Simulation summary

According to PBEsol, Ba2IrNiO6 (barium iridium nickel oxide) (space group Fm-3m) has a cell volume (Z = 4) of 506.3 Å³.
At the r2SCAN level, Mn2Al5Ga (space group Pbam) (remark: not the ground state) shows a conventional cell volume of 237.8 Å³ and a number of atoms in the cell of 16.
According to PET-OMAD-S (machine-learned potential), Hf2AsP (space group R3m) has a unit cell volume (hexagonal axes) of 220.7 Å³ and a number of formula units Z of 3.
According to r2SCAN, LaPt3 (space group P63/mmc) has a volume of the conventional unit cell of 153.0 Å³ and a number of formula units Z of 2.